Computed values

We ran SevenNet-0 (machine-learned potential) on Ba2MgGa2As4 (C2/m) and found that its unit cell volume (18 atoms) is 475.4 Å³.